DFT results

formula	symmetry	functional	result
CuTaO₃	R-3c, No. 167	r2SCAN+rVV10	net spin moment 0.0 Bohr magnetons per atom
Cs₂SrPu₂O₇	Aem2, No. 39	r2SCAN+U	principal component of the electric field gradient at the cesium site 4.50 ×10²¹ V/m²; EFG asymmetry (Cs) 0.91; Cs quadrupolar coupling constant CQ (absolute value) 0.373 MHz; highest Cs NQR frequency 0.073 MHz; principal component of the electric field gradient at the strontium site 5.18 ×10²¹ V/m²; EFG asymmetry (Sr) 0.26
hexagonal MoS₂(0001)/monoclinic SrAl₄O₇(110) interface	-	r2SCAN+rVV10 with HSE06 band edges	VBM of MoS₂ relative to SrAl₄O₇ 0.993 eV; CBM of MoS₂ relative to SrAl₄O₇ -3.15 eV
CuAu6Sn	P4/mmm	DFT-r2SCAN	Cu-3d N(EF) per eV per Cu atom 0.094; Au-5d N(EF) per eV per Au atom 0.11; Sn-5s N(EF) per eV per Sn atom 0.16; Sn-5p N(EF) per eV per Sn atom 0.54